First-principles data

La4O4Se2S in Amm2, temperature: 300, mass of: Se, mass: 32.1 | Boltzmann equation in the hybrid HSE06, with Se's mass set to 32.1 | direction-averaged lattice thermal conductivity κ_lat at 300 K from the HSE06 phonon BTE with one element's atomic mass altered 4.33 W/(m·K) | maximum directional κ_lat at T = 300 K from the phonon BTE with HSE06 force constants and an artificial mass for one element 6.02 W/(m·K) | smallest eigenvalue of κ_lat (HSE06, phonon BTE, T = 300 K, one element's mass altered) 2.40 W/(m·K) | phonon thermal conductivity anisotropy (highest/lowest direction) at 300 K from the Boltzmann equation in HSE06, with mass substitution on one element 2.51 | average isotopically pure lattice thermal conductivity at 300 K (BTE, HSE06, atomic mass of one element changed) 4.35 W/(m·K) | HSE06-BTE average phonon linewidth normalized by frequency at 300 K with mass substitution on one element 2.01 %
TaNb2C3 in P-6m2 | DFT-r2SCAN | heat of formation -0.27 eV atom⁻¹